When Sc6GaN6 [P4/nmm] is calculated with r2SCAN, for its lowest face, the surface energy is 0.26 J/m² and the workfunction ϕ is 4.30 eV.